r2SCAN+rVV10 run on CsOsCl6 in R-3m finished: mean Bader atomic volume of cesium = 35.0 Å^3, mean Bader atomic volume of osmium = 12.9 Å^3, mean Bader atomic volume of chlorine = 29.8 Å^3
r2SCAN meta-GGA run on Mo3Ca on amorphous Al2O3 (remark: a learned potential made the glass; this method failed a lab check: effective work function on HfO₂) finished: eWF = 3.323 eV
r2SCAN meta-GGA run on PdSnSb in P21/c finished: electron occupation of the 5s subshell per antimony atom = 1.7, occupied Sb 5s band centre relative to EF = -9.42 eV, electron occupation of the 5p subshell per antimony atom = 3.3, occupied Sb 5p band centre relative to EF = -3.06 eV
derived from diffusion Monte Carlo on cohesion (with LDA's fixed nodes) and from the RPA on formation and cohesion (on r2SCAN's orbitals) run on Sb2Si3O9 in P6_3/m finished: RPA underestimate of E_coh = 0.25 eV per atom
r2SCAN+rVV10 run on La2SnSe5 (lanthanum tin selenide) in Pbam finished: stiffness matrix element C11 = 94.2 GPa, stiffness matrix element C12 = 42.6 GPa, stiffness matrix element C13 = 58.2 GPa, stiffness matrix element C22 = 114 GPa, stiffness matrix element C23 = 55.2 GPa, stiffness matrix element C33 = 124 GPa
r2SCAN meta-GGA run on Ti3N (titanium nitride) in P6_322 finished: phonon energy at 50% accumulation of the 77 K electrical resistivity = 17 meV
r2SCAN+rVV10 shifted to the HSE06 gap run on C24H24FeN6O2Se2 in P-1 finished: principal refractive index at 589 nm (40° from a) = 1.57, refractive index (589 nm, 44° from c) = 1.89, refractive index at 589 nm for light polarized at 26° to b = 2.13
r2SCAN meta-GGA run on Y3Al5O12 garnet, absolute temperature 300 K finished: frequency at which the normalised accumulated lattice thermal conductivity reaches 50% = 66 cm⁻¹, frequency at which the normalised accumulated lattice thermal conductivity reaches 90% = 168 cm⁻¹
r2SCAN meta-GGA run on PdAg6Au2 intermetallic in C2/m finished: shortest Ag–Ag bond length = 2.77 Å, Pd–Ag nearest-neighbor distance = 2.80 Å, Ag–Au nearest-neighbor distance = 2.82 Å
r2SCAN meta-GGA run on SrGe deposited on SiGe(110) finished: interfacial energy σ = 0.619 J m-2
r2SCAN meta-GGA run on NiSn2Te2F2 in P-4m2 (remark: has imaginary modes) finished: most imaginary phonon frequency = -84 cm⁻¹, phonon cut-off frequency ν_max = 220 cm⁻¹
r2SCAN meta-GGA run on Ti5NbNi4 intermetallic in P4/mmm finished: Ti-3d N(EF) per eV per Ti atom = 1.01, Nb-4d N(EF) per eV per Nb atom = 0.48, Ni-3d N(EF) per eV per Ni atom = 0.49
r2SCAN meta-GGA run on tetragonal Cs2AgF4 finished: interband part of Im ε(ω) at a photon energy of 3 eV = 0.35, interband part of Im ε(ω) at a photon energy of 5 eV = 0.08
r2SCAN meta-GGA run on FePt5Cu4 intermetallic in P4/mmm finished: average QTAIM charge of Fe = 0.86 e, average QTAIM charge of Pt = -0.49 e, average QTAIM charge of Cu = 0.40 e
r2SCAN meta-GGA run on Y2Pd2B2CN in P4mm finished: bulk elastic modulus = 169 GPa
r2SCAN+U run on Ba4Mn3ScO12 (barium manganese scandium oxide) in R-3m, absolute temperature 600 K finished: median mean free path of heat-carrying phonons = 16 nm, thermal-conductivity-weighted median phonon group velocity = 2.8 km/s, median τ of heat-carrying phonons = 5.7 ps
r2SCAN meta-GGA run on VRu2Ir in P1 finished: real permittivity ε′ at 633 nm = 6.0, imaginary part of the dielectric constant at a wavelength of 633 nm = 49
DFT (PBEsol) run on ordered Mg0.2Cd0.8S0.2Te0.8 in I-4m2 finished: calculated VBM–CBM gap = 0.87 eV
HSE06 hybrid DFT run on In3GaP4 in P-43m, (210) surface, ending in half a plane of InGa over P, from the bulk band edges finished: E_vac − E_CBM = 3.81 eV
r2SCAN+rVV10 run on Cs2Pb2Br5F in Amm2 finished: hole effective mass along the a axis = 0.18 m_e, c-axis hole effective mass = 0.27 m_e, hole eff. mass (b direction) = 0.68 m_e
r2SCAN meta-GGA run on Al2S3 (aluminum sulfide) in R-3c finished: bulk elastic modulus = 106 GPa
r2SCAN meta-GGA run on RaCmF5 in C2/c finished: closest curium–fluorine separation = 2.34 Å, Ra–F nearest-neighbor distance = 2.77 Å
r2SCAN meta-GGA run on Ti3Ru5B2 (titanium ruthenium boride) in P4/mbm finished: calculated VBM–CBM gap = 0.00 eV
r2SCAN meta-GGA run on Mn4Cr3Se8 (manganese chromium selenide) in R-3m finished: average QTAIM charge of Mn = 1.12 e, average QTAIM charge of Cr = 1.24 e, average QTAIM charge of Se = -1.02 e
HSE06 hybrid DFT run on Li2CuTaSe2S2 in Fmm2 (remark: doubtful) finished: hole conductivity effective mass (directional harmonic mean) = 1.141 m_e
r2SCAN+U run on TlCeCoF6 in P-31c finished: saturation magnetization = 0.27 T
r2SCAN meta-GGA run on CaLa2Cu2Zn2Si4 in Immm finished: R(450 nm) = 48 %, R(550 nm) = 52 %, R(633 nm) = 50 %, R(650 nm) = 49 %
r2SCAN meta-GGA run on Y2MgSn in P4/mmm finished: R(450 nm) = 49 %, R(550 nm) = 47 %, R(633 nm) = 47 %, R(650 nm) = 48 %
r2SCAN+rVV10 run on Ba2BiSe4 (barium bismuth selenide) in Pbam finished: mean Bader atomic volume of barium = 27.9 Å^3, mean Bader atomic volume of bismuth = 24.0 Å^3, mean Bader atomic volume of selenium = 36.7 Å^3
r2SCAN+rVV10 run on BiIn2Te4 in P4/nnc, at 300 K finished: grain-interior phonon thermal conductivity parallel to a at 100 nm grain size = 0.71 W m-1 K-1, κL along b in a single 100 nm grain = 0.71 W m-1 K-1, phonon thermal conductivity in the c direction inside one 100 nm grain = 1.4 W m-1 K-1
WC run on AgNaSn2I6 (silver sodium tin iodide) in R3 finished: elastic modulus C13 = 23.30 GPa, elastic modulus C33 = 32.42 GPa, elastic modulus C44 = 7.03 GPa, Poisson's ratio (Voigt–Reuss–Hill average) = 0.412, longitudinal acoustic velocity (polycrystalline average) = 2.390 km/s, transverse sound velocity vt of the polycrystalline aggregate = 0.923 km/s
r2SCAN meta-GGA run on Cu6WSiS8 in P63mc finished: root-mean-square displacement of sulfur along the c axis at 298 K = 0.091 Å, rms thermal displacement of S atoms normal to the c axis at 298 K = 0.095 Å